Simulation summary

ZrPdGa (#194) was studied in PET-OMat-S (machine-learned potential), where its cell volume equals 103.5 Å³ and its number of atoms in the cell equals 6.
Within r²SCAN+rVV10, MgZn2N2 (#164) is found to have a unit cell volume (5 atoms) of 53.85 Å³.
Within PET-MAD-S 1.6 (machine-learned potential), YAlWO6 (#149) is found to have a cell volume (Z = 1) of 105.6 Å³.
Ba2TiSnO6 (#38) was studied in rigid-ion Morse (force field) (remark: doubtful), where its unit-cell volume equals 268.8 Å³ and its number of formula units Z equals 2.
Li2Tl2USe4 (C2/m) was studied in r²SCAN+rVV10, where its volume of the conventional unit cell (18 atoms) equals 463.3 Å³ and its volume per atom equals 25.74 Å³.
BaRh2Bi2 (#139) was studied in DFT-PBEsol, where its cell volume (10 atoms) equals 254.3 Å³.
Within hybrid DFT (HSE06), InPO4 (I41/amd) is found to have a unit cell volume of 264.5 Å³, a number of atoms in the cell of 24 and a volume per atom of 11.02 Å³.
Nb8BC3 (#12) was studied in DFT (r2SCAN), where its unit cell volume equals 341.0 Å³, its number of formula units Z equals 2 and its volume per atom equals 14.21 Å³.
Ge5As3 (Pm-3m) was studied in PET-OMAD-S (machine-learned potential), where its unit-cell volume equals 152.5 Å³ and its number of formula units Z equals 1.
Cs3RbC4O4 (#38) was studied in DFT-PBEsol, where its cell volume V equals 486.1 Å³, its number of atoms in the cell equals 24 and its volume per atom equals 20.25 Å³.
HgCd4S2Te3 (R3m) was studied in Stillinger-Weber (force field), where its unit-cell volume (hexagonal axes) equals 900.4 Å³ and its number of atoms in the cell equals 30.
Within DFT-PBE, Cs2Pd3Se4 (#69) is found to have a unit cell volume of 1117 Å³, a number of formula units Z of 4 and a volume per atom of 31.03 Å³.